Computed values

When the Ni interstitial (Ni_i) in amorphous In–Ga–Zn–O (14.3 at.% In, 14.3 at.% Ga, 14.3 at.% Zn and 57.1 at.% O) (mean over sites) is calculated with DFT (r2SCAN) (remark: the same calculation in HSE06 failed its lab check; a learned potential made the glass), the transition level above valence band (+3/+2) is 0.28 eV, the transition level above valence band (+2/+1) is 1.66 eV and the transition level above valence band (+1/0) is 2.21 eV.
We ran r2SCAN+rVV10 on In4BiTe2 (I4_1/amd) and found that its plasma frequency is 3.43 eV, its rms Fermi velocity is 5.63 ×10⁵ m/s, its resistivity times mean free path is 25.7 ×10⁻¹⁶ Ω m², its lowest plasma frequency is 3.42 eV, its highest plasma frequency is 3.44 eV and its resistivity times mean free path along best axis is 25.1 ×10⁻¹⁶ Ω m².
We ran OFR2 on YCo2P2 (P4/nmm) (on the lattice of YRh2P2) and found that its density of states within about 0.2 eV of the Fermi level is 0.548 states/eV per atom, its spin polarisation near the Fermi level is -1.35 % and its largest spin moment on one atom is 0.827 μB.
When SrMg5Si2 (Immm) is calculated with DFT (r2SCAN), the permittivity at 633 nm (ε1) is 10 and the permittivity at 633 nm (ε2) is 24.
We ran r2SCAN+rVV10 on MgTi3S6 (P-3m1) and found that its sunlight absorbed by an opaque piece is 70 %, its daylight through a 10 nm film is 51 %, its width of hyperbolic range is 0.00 eV and its mean interband ε2 from 800 to 2500 nm is 7.5.
We ran hybrid DFT (HSE06) on ordered Mg0.5Cd0.5Se(010) surface (Cm) (6.4 Å film) and found that its theoretical band gap is 2.96 eV.
When MnF4 (amorphous) is measured, the Curie-Weiss temperature is -10 K (90 to 295 K, magnetic susceptibility). We ran r2SCAN+U+rVV10 on manganese tetrafluoride (MnF4) (Cmce) and found that its Curie Weiss temperature is -36 K.
We ran r2SCAN, against HSE06's band edges on Sr incorporated on the La sublattice (Sr_La) in La4Mg3O9 (Cmc2_1) and found that its defect's acceptor level, above the valence-band top is 0.85 eV and its defect's deepest level, from the nearer band edge is 0.85 eV.
We ran DFT (r2SCAN) on Zr3Ti (P63/mmc) and found that its resistivity times mean free path along worst axis is 16.5 ×10⁻¹⁶ Ω m².
When C7H6K3N3O4PbS3 (P2_1/m) is calculated with r2SCAN+rVV10, the electrons per atom (filled shells, C 2p) is 2.3, the band centre from the valence band top (filled shells, C 2p) is -4.61 eV, the electrons per atom (filled shells, O 2p) is 4.7, the band centre from the valence band top (filled shells, O 2p) is -3.52 eV, the electrons per atom (filled shells, N 2p) is 3.7 and the band centre from the valence band top (filled shells, N 2p) is -2.90 eV.
When O vacancy hopping in Ca6In2O (Fm-3m) (path: the easiest) is calculated with r2SCAN on a learned potential's paths, the migration barrier is 2.55 eV.
We ran DFT (PBEsol) on Sc6IrAg5(010) surface (Cmmm) (7.1 Å film) and found that its density of states within about 0.2 eV of the Fermi level is 1.022 states/eV per atom.
When ordered CdSn0.5Si0.5As2(110) surface (I-4) (As termination above CdSn, from the bulk band edges) is calculated with r2SCAN+rVV10, the surface electron affinity is 4.54 eV.
When KInP2S7 (C2) is calculated with r2SCAN+rVV10, the theoretical least direct gap is 2.50 eV.
We ran DFT (r2SCAN) on cubic Laves phase NbCr2 and found that its plasma energy is 4.0 eV, its root mean square Fermi speed is 0.28 ×10⁶ m/s, its states of both spins at Fermi level is 1.13 per eV per atom, its electron phonon coupling lambda is 0.95, its transport electron phonon coupling is 0.94 and its phonon energy below which half of the transport coupling lies is 21 meV.
When MoMnCo2 (P4/mmm) is calculated with DFT (r2SCAN), the interband ε2 (3 eV) is 24 and the interband ε2 (5 eV) is 8.6.
We ran r2SCAN+rVV10 on the Au (111)/MgTiO3 (0001) interface and found that its spacing is 2.47 Å.
We ran r2SCAN with HSE06 band edges on Ni incorporated on the Li sublattice (Ni_Li) in K2LiGaF6 (Fm-3m) (remark: further charges may be stable) and found that its unpaired electrons (charge +3) is 0.00, its unpaired electrons (charge +2) is 1, its unpaired electrons (charge +1) is 2, its unpaired electrons (charge 0) is 1 and its unpaired electrons (charge -1) is 0.00.
We ran r2SCAN+D3(BJ) on SiGeS2Se2 (Imma) and found that its density is 3.518 g/cm³, its mean distance to the nearest neighbour is 2.201 Å, its lattice constant a is 7.118 Å, its lattice constant b is 8.422 Å, its lattice constant c is 10.17 Å and its mean distance from Si to its 4 nearest neighbours is 2.211 Å.
Experiment gives C (diamond, Fd-3m) a band gap of 5.6 eV (300 K). We ran GW (G0W0@PBE) on BC8 carbon and found that its theoretical band gap is 3.69 eV.
We ran DFT (r2SCAN) on Ho2SbO2 (I4/mmm) and found that its unscreened plasma energy of free electrons is 4.82 eV, its least unscreened plasma energy over polarisations is 0.32 eV, its lowest plasmon is 2.33 eV, its width of clear window above plasmon is 0.66 eV and its sunlight absorbed by an opaque piece is 46 %.
We ran r2SCAN+rVV10 on LiCa2BiSe4 (P2/m) and found that its energy above hull is 49 meV/atom, its cohesive energy is 3.96 eV/atom, its density is 5.07 g/cm³ and its formation energy with spin-orbit coupling is -1.492 eV/atom.
When FrFe(SeO4)2 (R-3) is calculated with r2SCAN+U, the mean Bader basin volume (Fr) is 42.5 Å³, the mean Bader basin volume (Fe) is 7.5 Å³, the mean Bader basin volume (Se) is 8.4 Å³ and the mean Bader basin volume (O) is 16.4 Å³.
When conduction electrons in Hf2TiNi2Pd2As4 (Pm) is calculated with HSE06 + SOC, the Seebeck coefficient at 600 K (doping 1e+18 per cm³) is 1 μV/K, the Seebeck coefficient at 600 K (doping 1e+19 per cm³) is -1 μV/K, the Seebeck coefficient at 600 K (doping 1e+20 per cm³) is -13 μV/K and the Seebeck coefficient at 600 K (doping 1e+21 per cm³) is -55 μV/K.